Computed values

Within HSE06, Mg3Zn2S4Te in P1 (remark: doubtful: it includes the strain energy of another functional's geometry) is found to have an E_mix (ref. Zn₅S₄Te and Mg₅S₄Te, both I4̄) of 15.75 meV/atom.